Computed values

With PBE0, we obtain for Zr on Si's site next to a vacancy of Si in alpha-quartz SiO2 (P3221) (remark: Zr_Si–v_Si can rearrange into a lower defect) a binding energy (energy released on pairing) for $\mathrm{Zr_{Si}}$ (q = 0) + $\mathrm{V_{Si}}$ (q = 0) -> ($\mathrm{Zr_{Si}}$–$\mathrm{V_{Si}}$) (q = 0) of 2.51 eV and a binding energy (energy released on pairing) for $\mathrm{Zr_{Si}}$ (q = 0) + $\mathrm{V_{Si}}$ (q = -1) -> ($\mathrm{Zr_{Si}}$–$\mathrm{V_{Si}}$) (q = -1) of 4.29 eV.

With HSE06, we obtain for cesium yttrium copper bromide (CsYCuBr$_{6}$) (P1) a maximum absolute local magnetic moment on Cu (atomic-sphere integration) of 0.57 Bohr magnetons.

With r2SCAN+rVV10, we obtain for Mg2SiGeSb4 (I-4) an average volume per atom of 30.5 Å^3/atom.

With r2SCAN+U, we obtain for lanthanum molybdenum oxide (La$_{7}$Mo$_{7}$O$_{30}$) (R$\bar{3}$) a net magnetic moment μ of 0.07 Bohr magnetons per atom.

With r2SCAN+rVV10, we obtain for cesium silver selenide (Cs$_{3}$AgSe$_{2}$) (R$\bar{3}$c) a mean Bader charge on cesium atoms of 0.76 e, a mean Bader charge on silver atoms of 0.00 e and a mean Bader charge on selenium atoms of -1.15 e.

With r²SCAN, we obtain for tungsten titanium nitride (WTiN) (P2/m) (in the unit cell of WMoN) an avg. NN distance r$_{NN}$ of 2.071 angstrom and a mean distance between the titanium site and the 3 closest atoms of 2.071 angstrom.

With r²SCAN, we obtain for CsBiGeO4 (P21/m) a ⟨V$_{Bader}$⟩(Cs) of 37.0 Å^3, a ⟨V$_{Bader}$⟩(Bi) of 21.3 Å^3, a ⟨V$_{Bader}$⟩(Ge) of 8.0 Å^3 and a ⟨V$_{Bader}$⟩(O) of 17.3 Å^3.

Calculations on Sc$_{5}$Ga$_{4}$Al intermetallic (P4/mmm) with r²SCAN yield a plasma frequency of 3.45 eV, a Fermi velocity v$_{F}$ (rms) of 4.62 ×10⁵ m/s, a figure of merit ρ$_{0λ}$ of 21.7 ×10⁻¹⁶ Ω m², a smallest principal plasma frequency of 2.95 eV, a largest principal plasma frequency of 3.67 eV and a product of bulk resistivity and mean free path (ρ$_{0λ}$) along the optimal axis of 19.7 ×10⁻¹⁶ Ω m².

Calculations on Mn$_{5}$Fe$_{2}$Ni$_{7}$ intermetallic (P4/mmm) with PBEsol yield a DOS within ~0.4 eV of E$_{F}$ of 0.941 states/eV per atom, a spin polarization around the Fermi energy of -45.83 % and a maximum site-projected spin moment of 3.442 Bohr magnetons.

Calculations on Rb$_{3}$Cd$_{2}$Cl$_{2}$F$_{5}$ (I4/mmm) with HSE06 yield a calculated E$_{g}$ (direct) of 5.34 eV and a calculated band gap including spin-orbit coupling of 5.24 eV.

Calculations on ErHo₃Cs₄Se₈ (No. 166) with r2SCAN+rVV10 shifted to the HSE06 gap (remark: 4f levels left out) yield a calculated absorption onset relative to the band gap of 0.75 eV, an optical absorption edge at 10 μm⁻¹ (direct transitions only) of 3.40 eV, a direct contribution to the absorption coefficient at 589 nm of 0.00 per μm and an ideal solar cell efficiency for a 0.5 μm thick absorber with direct absorption only of 1.6 %.

With r²SCAN, we obtain for ZrTiPd2 (P21/m) a shear modulus of 42.7 GPa, an elastic modulus of 117 GPa, a Poisson's ratio of 0.37, a mass density of 8.59 g/cm^3, a bulk modulus under hydrostatic loading of 142 GPa and a universal anisotropy index A^U of 2.0.

Calculations on Zn₂TcTi₃ (No. 123) with r²SCAN yield a (ρλ)_max (worst transport axis) of 33.4 ×10⁻¹⁶ Ω m².

With r2SCAN+rVV10, we obtain for Fm$\bar{3}$m lutetium nitride (100) deposited on P6$_{3}$mc zinc oxide (10$\bar{1}$0) a separation work of 1.74 J m-2, a shortest interfacial contact distance of 2.07 angstrom and an interface dipole Δ of -1.05 eV.

Calculations on Y2O(CN2)2 (C2/c) with r²SCAN yield a bandgap pressure coefficient α$_{P}$ of -0.5 meV/GPa, a calculated slope of E$_{g}$ versus the natural logarithm of volume of 0.06 eV, a calculated direct band gap deformation potential ∂E$_{g}$,dir/∂ln V of -0.35 eV and a bulk modulus under hydrostatic loading of 120 GPa.

With r²SCAN, we obtain for LaPd2Al9 (I41/amd) a shortest Pd–Al bond length of 2.61 angstrom and a shortest La–Al bond length of 3.37 angstrom.